Calculated properties

PdCoO2(0001)/Al(111) interface by r2SCAN+rVV10 => work of separation 6.11 J/m², shortest distance across 2.48 Å, contact potential 0.429 eV
P6322 BaAl2O4(0001) on P63/mmc MgMoN2(0001) by r2SCAN+rVV10 => work of separation 3.82 J/m², shortest distance across 2.02 Å, interface dipole -1.05 eV
RbCl(100)/Pb3O4(100) interface by r2SCAN+rVV10 => work of separation 0.31 J/m², shortest distance across 2.97 Å, interface dipole -0.55 eV
Cu(110)/Ge4As2Te7(0001) interface by r2SCAN+rVV10 (remark: this method failed a lab check: work of separation) => work of separation 1.43 J/m²
P63mc InN(10-10) on F-43m BAs(111)B by r2SCAN+rVV10 => work of separation 2.98 J/m², shortest distance across 1.47 Å, interface dipole -0.69 eV
Fm-3m BaTe(100) on P-3m1 SrZn2P2(0001) by r2SCAN+rVV10 => work of separation 0.601 J/m², shortest distance across 2.74 Å, interface dipole -1.03 eV
SrTiO3(110)/SnO2(110) interface by r2SCAN+rVV10 => work of separation 1.07 J/m², shortest distance across 2.03 Å, interface dipole -1.05 eV
CaPdF6(01-12)/ScAl3C3(0001) interface by r2SCAN+rVV10 => work of separation 4.18 J/m², shortest distance across 1.94 Å
P-3m1 Er2O2Se(0001) on Fm-3m CaF2(111) by r2SCAN+rVV10 => work of separation 1.80 J/m², shortest distance across 2.23 Å, interface dipole 0.193 eV
RuSb2(101)/SnO2(110) interface by r2SCAN+rVV10 => work of separation 1.43 J/m², shortest distance across 2.03 Å, interface dipole -1.39 eV
Ag(111)/BaO-terminated BaZrO3(001) interface by r2SCAN+rVV10 (remark: this method failed a lab check: a work of adhesion's change between two substrates) => work of separation 0.59 J/m², work of adhesion (at most twice the metal's surface energy) 0.59 J/m², contact angle 122 degrees
P6/mmm SrPd5(0001) on R-3m NaLuS2(10-14) by r2SCAN+rVV10 (remark: this method failed a lab check: work of separation) => work of separation 1.57 J/m²